Computed values

Task: estimate the DFT (PBEsol) result for GaAlP$_{2}$ (P$\bar{4}$m2, No. 115).
Answer: cell volume 81.16 Å³, number of formula units Z 1 and volume per atom 20.29 Å³

Q: What does PET-OMat-S (machine-learned potential) give for Pd$_{5}$Ti$_{3}$ (P4/mmm, No. 123)?
A: The cell volume is 125.4 Å³ and the number of formula units Z is 1.

Task: estimate the r2SCAN meta-GGA result for gamma-Sn$_{3}$N$_{4}$.
Answer: cell volume 738.1 Å³, number of formula units Z 8 and volume per atom 13.18 Å³

Q: What does DFT (PBE) give for Ga$_{3}$AsSb$_{2}$ (I$\bar{4}$m2, No. 119)?
A: The cell volume (12 atoms) is 335.3 Å³.

Task: estimate the DFT (PBEsol) result for Ca2RhAgGa (Imm2).
Answer: cell volume (10 atoms) 214.6 Å³

Q: What does r2SCAN meta-GGA give for NaCl-type InAs?
A: The cell volume (Z = 4) is 183.9 Å³.

Task: estimate the r2SCAN meta-GGA result for WAs$_{2}$ (C2/m, No. 12).
Answer: cell volume (Z = 4) 204.1 Å³

Task: estimate the HSE06+D3 result for Au$_{2}$N$_{2}$C$_{2}$SO (Pm, No. 6).
Answer: cell volume 153.5 Å³, number of atoms in the cell 8 and volume per atom 19.18 Å³

Task: estimate the r2SCAN meta-GGA result for ZnCu$_{4}$Ni$_{4}$ (I4/mmm, No. 139).
Answer: cell volume (18 atoms) 199.4 Å³

Q: What does r2SCAN+rVV10 give for Bi$_{2}$C$_{43}$O$_{9}$ (R3, No. 146)?
A: The cell volume (hexagonal axes, Z = 3) is 1565 Å³.

Q: What does r2SCAN+rVV10 give for NbHf$_{2}$S$_{5}$Te (P3m1, No. 156)?
A: The cell volume (Z = 1) is 202.8 Å³.

Task: estimate the MACE-MPA-0 (machine-learned potential) result for PbGe (F$\bar{4}$3m, No. 216).
Answer: cell volume (Z = 4) 257.2 Å³ and volume per atom 32.15 Å³

Q: What does CHGNet 0.3.0 (machine-learned potential) give for hexagonal Mn$_{5}$Ge$_{3}$ (P6$_{3}$/mcm, No. 193)?
A: The cell volume (16 atoms) is 220.1 Å³ and the volume per atom is 13.75 Å³.

Q: What does r2SCAN+U give for MnMgBi$_{2}$O$_{6}$ (R3, No. 146)?
A: The cell volume (hexagonal axes, 30 atoms) is 358.8 Å³.

Task: estimate the MACE-MPA-0 (machine-learned potential) result for AlMg$_{2}$Si$_{2}$ (Immm, No. 71).
Answer: cell volume 184.8 Å³, number of atoms in the cell 10 and volume per atom 18.48 Å³

Task: estimate the r2SCAN meta-GGA result for Ni$_{2}$Si$_{3}$ (P$\bar{4}$c2, No. 116).
Answer: cell volume (20 atoms) 251.0 Å³

Task: estimate the PET-OMAD-S+D3(BJ) (machine-learned potential) result for SrB$_{2}$S$_{4}$ (Cccm, No. 66).
Answer: cell volume 507.3 Å³ and number of atoms in the cell 28

Q: What does DFT (PBEsol) give for ZnPtHf (P2$_{1}$/m, No. 11)?
A: The cell volume is 100.5 Å³ and the number of atoms in the cell is 6.

Q: What does SevenNet-l3i5+D3(BJ) (machine-learned potential) give for ZnSn$_{2}$O$_{3}$ (Cmm2, No. 35)?
A: The cell volume (24 atoms) is 413.1 Å³.

Q: What does MACE-MPA-0 (machine-learned potential) give for A-type Y$_{2}$O$_{3}$?
A: The cell volume is 69.31 Å³ and the number of atoms in the cell is 5.

Task: estimate the r2SCAN meta-GGA result for V$_{2}$CeCaO$_{8}$ (I$\bar{4}$m2, No. 119).
Answer: cell volume (24 atoms) 329.0 Å³

Task: estimate the DFT (PBEsol) result for Al$_{3}$Pd$_{2}$Sc (P6/mmm, No. 191).
Answer: cell volume (Z = 1) 98.36 Å³ and volume per atom 16.39 Å³

Task: estimate the DFT (PBEsol) result for Nb$_{4}$SiC$_{2}$P (P$\bar{6}$m2, No. 187).
Answer: cell volume 108.0 Å³ and number of atoms in the cell 8

Task: estimate the DFT (PBEsol) result for Mg2Hf2Pt3 (Cm) (remark: doubtful: it relaxed to a cell whose proportions differ from the given one's by over 8%).
Answer: cell volume (14 atoms) 255.4 Å³